[r2SCAN+D4] rhombohedral ZrCl₃ [R-3c]: net magnetic moment = 0.00 μB per atom
[r2SCAN] orthorhombic NiDy₂Si₂ [Immm]: bulk modulus = 95 GPa